Computed values

trigonal Mg₂STe [P3m1, #156], uniaxially strained by -1% along [0001] by GLLB-SC → calculated direct gap Eg,dir 3.481 eV
orthorhombic Ca₂SnS₄ [Pbam, #55], (100) surface plane, t_film = 10.6 Å by r2SCAN+D3(BJ) → calculated direct gap Eg,dir 1.245 eV